First-principles data

crystal, symmetry, method, equilibrium volume V0 from ML force field relaxation only (no DFT relaxation) [Å³ per atom], formation energy from a machine-learning potential on its own relaxed structure without DFT relaxation [eV per atom], "ΔE_MLIP vs. competing phases (MLIP-relaxed, not DFT-relaxed) [meV/atom]"
trigonal Hf₃MoAl₂, "P3̄m1, No. 164", "a learned potential, on a structure that the potential relaxed and DFT didn't", 18.45, -0.343, 12
SrNi2O4, Pmmn, "a learned potential, on a structure that the potential relaxed and DFT didn't", 11.87, -1.671, 73
cubic Nb₃OsC, "Im3̄, No. 204", "a learned potential, on a structure that the potential relaxed and DFT didn't", 15.04, -0.284, 197